Calculations on Pd<sub>4</sub>Ni<sub>3</sub>Ga (space group I4/mmm) with r2SCAN meta-GGA yield a magnetization M of 0.4 μB/atom.